DFT results

half-Heusler ScPdSb by r2SCAN → energy above hull 0.0 meV/atom, cohesive energy 4.70 eV/atom, density 7.11 g/cm³, formation energy with spin-orbit coupling -1.137 eV/atom
CsAlP2Se7 (C2) by r²SCAN+rVV10 → energy above hull 0.0 meV/atom, cohesive energy 3.34 eV/atom, density 4.07 g/cm³